TaC on eleven AlN monolayers on GaN at a strain of −2.4%, with In located in channel plane 3 | DFT-PBEsol (remark: planes in order from the GaN) | 2DEG sheet density 18.1 10¹²/cm² | avg. barrier height 2.14 eV | minimum nitride-plane buckling 0.60 Å | 2DEG depth 5.76 Å | energy spacing of the quantised sub-bands 1.17 eV